Simulation summary

Compound & Space group & System & Functional & Result \\
\hline
Ca1 P4 Sr2 & Fdd2, No. 43 & at T = 600 K & r2SCAN+rVV10 & lattice thermal conductivity (a) 1.2 W/(m K); lattice thermal conductivity (b) 0.95 W/(m K); lattice thermal conductivity (c) 1.3 W/(m K) \\
Ba2 O1 P2 Zn2 & C2/m, No. 12 & at T = 300 K & r²SCAN & lattice thermal conductivity (a) 3.0 W/(m K); lattice thermal conductivity (b) 3.8 W/(m K); lattice thermal conductivity (c) 2.6 W/(m K) \\
Sr2CrPaS6 & P21/c & at 300 K & r²SCAN & lattice thermal conductivity 2.4 W/(m K); isotopically pure lattice thermal conductivity 2.4 W/(m K); lattice thermal conductivity in 100 nm grains 1.6 W/(m K); lattice thermal diffusivity 1.5 mm²/s; isochoric heat capacity 1.64 MJ/(m³ K); heat capacity weighted anharmonic linewidth percent of frequency 2.2 \\
Ga2 Mn3 O8 & C2/m, No. 12 & at T = 600 K & r2SCAN+U & lattice thermal conductivity (a) 4.5 W/(m K); lattice thermal conductivity (b) 7.7 W/(m K); lattice thermal conductivity (c) 4.4 W/(m K) \\
zirconium nitride bromide (ZrNBr) & Pmmn, No. 59 & at T = 600 K & r2SCAN+rVV10 & lattice thermal conductivity 3.6 W/(m K); isotopically pure lattice thermal conductivity 3.6 W/(m K); lattice thermal conductivity in 100 nm grains 3.1 W/(m K); lattice thermal diffusivity 2.0 mm²/s; isochoric heat capacity 1.82 MJ/(m³ K); heat capacity weighted anharmonic linewidth percent of frequency 5.3 \\
Al1 In1 O6 Zn3 & R3m, No. 160 & at T = 300 K & r²SCAN & lattice thermal conductivity (a) 31 W/(m K); lattice thermal conductivity (b) 31 W/(m K); lattice thermal conductivity (c) 15 W/(m K) \\
Ge1 I6 K2 O18 & R-3, No. 148 & at T = 600 K & r²SCAN & lattice thermal conductivity (a) 1.1 W/(m K); lattice thermal conductivity (b) 1.1 W/(m K); lattice thermal conductivity (c) 0.98 W/(m K) \\
lanthanum stannate pyrochlore & - & at T = 600 K & r²SCAN & lattice thermal conductivity 3.8 W/(m K); isotopically pure lattice thermal conductivity 3.8 W/(m K); lattice thermal conductivity in 100 nm grains 2.6 W/(m K); lattice thermal diffusivity 1.4 mm²/s; isochoric heat capacity 2.77 MJ/(m³ K); heat capacity weighted anharmonic linewidth percent of frequency 4.4 \\
Er3 F5 O2 & Pnma, No. 62 & at T = 300 K & r²SCAN & lattice thermal conductivity 2.7 W/(m K); isotopically pure lattice thermal conductivity 2.7 W/(m K); lattice thermal conductivity in 100 nm grains 2.1 W/(m K); lattice thermal diffusivity 0.96 mm²/s; isochoric heat capacity 2.79 MJ/(m³ K); heat capacity weighted anharmonic linewidth percent of frequency 2.8 \\
brownmillerite Ca$_{2}$MnFeO$_{5}$ & - & at T = 600 K & r2SCAN+U & lattice thermal conductivity 2.5 W/(m K); isotopically pure lattice thermal conductivity 2.6 W/(m K); lattice thermal conductivity in 100 nm grains 2.3 W/(m K); lattice thermal diffusivity 0.80 mm²/s; isochoric heat capacity 3.16 MJ/(m³ K); heat capacity weighted anharmonic linewidth percent of frequency 5.9 \\
Bi2 I1 O4 Tb1 & P4/mmm, No. 123 & at T = 600 K & r²SCAN & lattice thermal conductivity (a) 3.7 W/(m K); lattice thermal conductivity (b) 3.7 W/(m K); lattice thermal conductivity (c) 0.73 W/(m K) \\
Al2 P2 Sr1 & P6$_{3}$/mmc, No. 194 & at T = 300 K & r²SCAN & lattice thermal conductivity 12 W/(m K); isotopically pure lattice thermal conductivity 12 W/(m K); lattice thermal conductivity in 100 nm grains 6.6 W/(m K); lattice thermal diffusivity 7.2 mm²/s; isochoric heat capacity 1.60 MJ/(m³ K); heat capacity weighted anharmonic linewidth percent of frequency 0.82 \\
HZO (HfZrO$_{4}$) & P-4m2, No. 115 & at T = 300 K & r²SCAN & lattice thermal conductivity (a) 3.8 W/(m K); lattice thermal conductivity (b) 3.8 W/(m K); lattice thermal conductivity (c) 3.0 W/(m K) \\
Co1 Ga2 O6 Ti1 & R3, No. 146 & at T = 300 K & r2SCAN+U & lattice thermal conductivity (a) 7.0 W/(m K); lattice thermal conductivity (b) 7.0 W/(m K); lattice thermal conductivity (c) 7.6 W/(m K) \\
iron metagermanate clinopyroxene & - & at T = 600 K & r2SCAN+U & lattice thermal conductivity (a) 3.4 W/(m K); lattice thermal conductivity (b) 3.2 W/(m K); lattice thermal conductivity (c) 4.5 W/(m K) \\
Ba6 Hf1 O8 & Fm-3m, No. 225 & at T = 300 K & r²SCAN & lattice thermal conductivity 1.9 W/(m K); isotopically pure lattice thermal conductivity 1.9 W/(m K); lattice thermal conductivity in 100 nm grains 1.6 W/(m K); lattice thermal diffusivity 1.0 mm²/s; isochoric heat capacity 1.79 MJ/(m³ K); heat capacity weighted anharmonic linewidth percent of frequency 5.5 \\
CaBi2O4 & C2/m & at 300 K & r²SCAN & lattice thermal conductivity (a) 2.5 W/(m K); lattice thermal conductivity (b) 5.9 W/(m K); lattice thermal conductivity (c) 2.8 W/(m K) \\
CuGaTeS & Cc & at 300 K & r²SCAN & lattice thermal conductivity 8.0 W/(m K); isotopically pure lattice thermal conductivity 8.1 W/(m K); lattice thermal conductivity in 100 nm grains 3.4 W/(m K); lattice thermal diffusivity 4.7 mm²/s; isochoric heat capacity 1.71 MJ/(m³ K); heat capacity weighted anharmonic linewidth percent of frequency 1.9 \\
Ca3Te2Se & Immm & at 300 K & r2SCAN+rVV10 & lattice thermal conductivity 7.0 W/(m K); isotopically pure lattice thermal conductivity 7.2 W/(m K); lattice thermal conductivity in 100 nm grains 3.9 W/(m K); lattice thermal diffusivity 5.3 mm²/s; isochoric heat capacity 1.33 MJ/(m³ K); heat capacity weighted anharmonic linewidth percent of frequency 1.8 \\
Li2 Nb1 O6 Ta1 & R3, No. 146 & at T = 600 K & r²SCAN & lattice thermal conductivity (a) 2.4 W/(m K); lattice thermal conductivity (b) 2.4 W/(m K); lattice thermal conductivity (c) 3.1 W/(m K) \\
Ba1 Ca1 Ge1 & P4/nmm, No. 129 & at T = 300 K & r²SCAN & lattice thermal conductivity (a) 2.1 W/(m K); lattice thermal conductivity (b) 2.1 W/(m K); lattice thermal conductivity (c) 1.1 W/(m K) \\
Ba1 Cr4 S7 & P2$_{1}$/c, No. 14 & at T = 300 K & r²SCAN & lattice thermal conductivity 1.5 W/(m K); isotopically pure lattice thermal conductivity 1.5 W/(m K); lattice thermal conductivity in 100 nm grains 1.3 W/(m K); lattice thermal diffusivity 0.78 mm²/s; isochoric heat capacity 1.92 MJ/(m³ K); heat capacity weighted anharmonic linewidth percent of frequency 2.3 \\
tantalite-(Mn) (manganese tantalate) & - & at T = 300 K & r2SCAN+U & lattice thermal conductivity (a) 4.2 W/(m K); lattice thermal conductivity (b) 4.8 W/(m K); lattice thermal conductivity (c) 7.6 W/(m K) \\
nickel cobalt cyclotetraphosphate (NiCoP$_{4}$O$_{12}$) & C2/c, No. 15 & at T = 600 K & r2SCAN+U & lattice thermal conductivity 1.2 W/(m K); isotopically pure lattice thermal conductivity 1.2 W/(m K); lattice thermal conductivity in 100 nm grains 1.2 W/(m K); lattice thermal diffusivity 0.41 mm²/s; isochoric heat capacity 2.99 MJ/(m³ K); heat capacity weighted anharmonic linewidth percent of frequency 6.4 \\